Calculations on neutral Oᵢ in ordered Ta₀.₀₆₂₅Nb₀.₉₃₇₅ (Cmmm, No. 65) (Nb-rich limit, 32-atom supercell) with MACE-MPA-0 (machine-learned potential) yield a defect formation energy of -3.00 eV.

Calculations on Co2Al3 (P-3m1) with r2SCAN yield a density of 4.945 g/cm³, a mean distance to the nearest neighbour of 2.402 Å, a lattice constant a of 3.992 Å, a lattice constant c of 4.837 Å and a mean distance from the Al site to its first shell of neighbours of 2.596 Å.